Simulation summary

Crystal & Symmetry & Case & Method & Remark & Result & experiment \\
\hline
HfCoNiSi3 & R3m & at 2 GPa & PBEsol & - & electronic density of states near the Fermi level (within about 0.2 eV) 0.350 states/eV per atom & - \\
Mo$_{2}$TiSe$_{3}$Te$_{3}$ & Cm, #8 & on the lattice of Hf2TiSe3Te3 & HSE06 & - & electronic density of states near the Fermi level (within about 0.2 eV) 0.261 states/eV per atom & - \\
fcc titanium & - & - & r2SCAN & - & electronic density of states near the Fermi level (within about 0.2 eV) 1.565 states/eV per atom; mean magnitude of the group velocity on the Fermi surface 3.471 10⁵ m/s; Hill shear modulus 39.90 GPa; polycrystalline Young's modulus (Hill) 106.9 GPa; elastic stiffness constant C$_{11}$ 136.5 GPa; elastic stiffness constant C$_{12}$ 98.46 GPa & Ti (P63/mmc): shear modulus = 44.8 GPa (99.0% Ti); Ti (hcp, P63/mmc): Young's modulus = 120 GPa \\
Ta6GaSi & P-6m2 & - & PBEsol & - & electronic density of states near the Fermi level (within about 0.2 eV) 1.242 states/eV per atom & - \\
Ca$_{2}$La$_{2}$Rh & P4/mmm, #123 & - & optB88-vdW & - & electronic density of states near the Fermi level (within about 0.2 eV) 0.966 states/eV per atom & - \\
CoNi2Pd2 & I4/mmm & - & PBEsol & - & electronic density of states near the Fermi level (within about 0.2 eV) 1.268 states/eV per atom; spin polarisation of the electronic states near the Fermi level -61.68 %; maximum atom-resolved spin moment 1.794 Bohr magnetons & - \\
Co$_{2}$NiAg$_{3}$ & P3m1, #156 & +2% biaxial strain in the (0001) plane, other dimensions held & PBEsol & - & electronic density of states near the Fermi level (within about 0.2 eV) 1.054 states/eV per atom; spin polarisation of the electronic states near the Fermi level -69.65 %; maximum atom-resolved spin moment 1.810 Bohr magnetons; average in-plane stress (σ$_{xx}$ + σ$_{yy}$)/2 (tensile > 0) 6.777 GPa & - \\
InPbSb & P6$_{3}$mc, #186 & - & PBEsol & doubtful & electronic density of states near the Fermi level (within about 0.2 eV) 0.384 states/eV per atom & - \\
ZrCo$_{3}$Al$_{2}$ & P4/mmm, #123 & - & r2SCAN-L & - & electronic density of states near the Fermi level (within about 0.2 eV) 0.573 states/eV per atom & - \\
Ag$_{5}$Al$_{3}$ & P4/mmm, #123 & - & WC & - & electronic density of states near the Fermi level (within about 0.2 eV) 0.278 states/eV per atom & - \\
cubic niobium monocarbide & - & -0.8% biaxial strain in the (110) plane & MS-PBEl & - & electronic density of states near the Fermi level (within about 0.2 eV) 0.348 states/eV per atom; mean magnitude of the group velocity on the Fermi surface 8.455 10⁵ m/s; strain energy 2.885 meV atom⁻¹; average in-plane stress (σ$_{xx}$ + σ$_{yy}$)/2 (tensile > 0) -5.175 GPa & - \\
Sr$_{2}$TiGaN & P4/mmm, #123 & - & HSE06 & - & electronic density of states near the Fermi level (within about 0.2 eV) 0.243 states/eV per atom; spin polarisation of the electronic states near the Fermi level 23.81 %; maximum atom-resolved spin moment 0.782 Bohr magnetons & - \\
NiIr$_{5}$ & Cmmm, #65 & +1% biaxial strain in the (001) plane & PBEsol & - & electronic density of states near the Fermi level (within about 0.2 eV) 1.256 states/eV per atom; strain energy 4.307 meV atom⁻¹; average in-plane stress (σ$_{xx}$ + σ$_{yy}$)/2 (tensile > 0) 5.224 GPa & - \\
Mo$_{8}$Ru & I4/mmm, #139 & (1 1 0) facet, 13.2 Å film & WC & doubtful & electronic density of states near the Fermi level (within about 0.2 eV) 1.075 states/eV per atom & - \\
Ti$_{3}$Au & P4/mmm, #123 & +1% biaxial strain in the (001) plane & HSE12s & - & electronic density of states near the Fermi level (within about 0.2 eV) 0.584 states/eV per atom; mean magnitude of the group velocity on the Fermi surface 2.723 10⁵ m/s; strain energy 2.349 meV atom⁻¹; average in-plane stress (σ$_{xx}$ + σ$_{yy}$)/2 (tensile > 0) 2.012 GPa & - \\
HfMoSi$_{4}$ & P4/mmm, #123 & (1 1 0) facet, 9.1 Å film & TM & - & electronic density of states near the Fermi level (within about 0.2 eV) 0.527 states/eV per atom & - \\